Calculated properties

Calculations on Be1 Hf3 N1 [Cmcm] with r2SCAN yield an E_f of -0.92 eV atom⁻¹.
With r2SCAN, we obtain for FeZn2Al [I4/mmm] a CIELAB lightness of 79, a CIE 1976 a* coordinate of 0.00, a b* (CIELAB color) of -5 and a metric chroma C*_ab of 5.